Calculated properties

DFT-r2SCAN predicts that KBaNbO4 in Cm has a unit cell volume of 219.9 Å³ and a number of atoms in the cell of 14.

r²SCAN+rVV10 predicts that the lithium silver tantalum telluride LiAg2TaTe4 in P-42m has a unit cell volume (8 atoms) of 238.6 Å³.

MACE-MPA-0 (machine-learned potential) gives intermetallic PbSn9 in C2 a unit cell volume (Z = 2) of 579.4 Å³.

PBE+U predicts that the barium palladium nickel fluoride Ba2PdNiF9 in P21 has a unit cell volume of 401.4 Å³ and a number of atoms in the cell of 26.

r²SCAN+rVV10 predicts that La3Bi5O8I8 in Cmm2 has a unit cell volume of 1212 Å³ and a number of atoms in the cell of 48.

SevenNet-l3i5 (machine-learned potential) predicts that A-type lutetium oxide in P-3m1 has a unit cell volume (5 atoms) of 63.58 Å³ and a volume per atom of 12.72 Å³.

DFT-r2SCAN gives intermetallic Fe7Au in Im-3m a unit cell volume of 202.7 Å³ and a number of atoms in the cell of 16.

DFT-HSE06 predicts that Pb4SeTe3 in Pmmm has a unit cell volume of 266.6 Å³ and a number of formula units Z of 1.

r²SCAN+rVV10 gives the molybdenum indium silicide MoInSi2 in P4/mmm a unit cell volume (Z = 3) of 197.0 Å³ and a volume per atom of 16.42 Å³.

r²SCANh predicts that ordered Mg0.5Zn0.5S in Pmc21 has a unit cell volume (8 atoms) of 169.0 Å³.

DFT-r2SCAN predicts that Y2S2Se in C2 has a unit cell volume (20 atoms) of 546.9 Å³ and a volume per atom of 27.34 Å³.

MACE-MPA-0 (machine-learned potential) gives the tungsten molybdenum silicide WMoSi4 in P4/mmm a unit cell volume of 81.17 Å³ and a number of formula units Z of 1.

DFT-PBE predicts that Na3Gd3Se2S4 in P-3m1 has a unit cell volume (12 atoms) of 294.2 Å³.

r²SCAN+rVV10 predicts that Ba6Pt2AsI3 in C2/m has a unit cell volume (Z = 2) of 939.4 Å³ and a volume per atom of 39.14 Å³.

PET-MAD-S 1.6 (machine-learned potential) gives the rubidium cesium gallium fluoride RbCsGaF5 in Pmmm a unit cell volume (8 atoms) of 159.1 Å³.

DFT (LDA) gives intermetallic In2AlBi3 in Cm a unit cell volume (12 atoms) of 327.4 Å³.

DFT-HSE06 gives Cs2SnBr4I2 in I4/mmm a unit cell volume (Z = 2) of 749.4 Å³.

DFT (LDA) predicts that the palladium platinum antimonide PdPtSb in F-43m has a unit cell volume (12 atoms) of 230.3 Å³ and a volume per atom of 19.19 Å³.

DFT-r2SCAN predicts that the lutetium magnesium iron silicide LuMgFe4Si4 in P4/mmm has a unit cell volume of 146.2 Å³ and a number of atoms in the cell of 10.

DFT-r2SCAN predicts that the rubidium scandium selenide RbSc5Se8 in C2/m has a unit cell volume of 726.2 Å³, a number of formula units Z of 2 and a volume per atom of 25.93 Å³.

DFT-PBEsol predicts that the strontium nickel oxide SrNiO2 in Pnma has a unit cell volume of 196.9 Å³ and a number of atoms in the cell of 16.

r²SCAN+rVV10 gives CuPdTe3 in P-3m1 a unit cell volume (80 atoms) of 1941 Å³ and a volume per atom of 24.26 Å³.

PET-OMAD-S (machine-learned potential) gives HgZn3Te4 in Amm2 a unit cell volume of 473.4 Å³ and a number of formula units Z of 2.

vdW-DF-C09 gives tetragonal tin monoxide a unit cell volume (4 atoms) of 70.81 Å³ and a volume per atom of 17.70 Å³.

rigid-ion Morse (force field) gives orthorhombic perovskite barium titanate (remark: doubtful) a unit cell volume (Z = 2) of 128.2 Å³ and a volume per atom of 12.82 Å³.

rev-vdW-DF2 gives the radium tin arsenide RaSn2As2 in R-3m a unit cell volume (hexagonal axes, Z = 3) of 462.3 Å³.

DFT-HSE06 predicts that the yttrium boride Y2B in R-3m has a unit cell volume (hexagonal axes) of 247.2 Å³ and a number of atoms in the cell of 9.

DFT-r2SCAN predicts that intermetallic Fe2Zn in C2/m has a unit cell volume of 148.9 Å³ and a number of atoms in the cell of 12.

DFT-r2SCAN predicts that the rubidium lead zinc fluoride Rb2PbZnF6 in Fm-3m has a unit cell volume of 696.0 Å³ and a number of formula units Z of 4.

PBE+U gives the barium cadmium chromium oxide BaCd2Cr6O12 in P-6 a unit cell volume (Z = 1) of 237.1 Å³.

DFT-r2SCAN gives the yttrium indium nitride Y2In3N5 in R3m a unit cell volume (hexagonal axes, Z = 3) of 462.9 Å³ and a volume per atom of 15.43 Å³.

HSEsol gives dicobalt nitride in Pnnm a unit cell volume of 50.79 Å³ and a number of atoms in the cell of 6.